Simulation summary

Task: estimate the r2SCAN meta-GGA result for La2O(CN2)2 (space group C2/c).
Answer: cell volume (Z = 4) 500.8 Å³ and volume per atom 13.91 Å³

Q: What does SevenNet-l3i5 (machine-learned potential) give for Ru4NiPt3Al8 (space group I4/mmm)?
A: The cell volume (32 atoms) is 437.4 Å³.

Q: What does PET-OMAD-S (machine-learned potential) give for triclinic HgZn$_4$TeS$_4$ (space group #1)?
A: The cell volume is 217.9 Å³ and the number of formula units Z is 1.

Q: What does PW91 give for rhombohedral Cs$_4$PbCl$_6$ (space group #167)?
A: The cell volume (hexagonal axes, Z = 6) is 2630 Å³.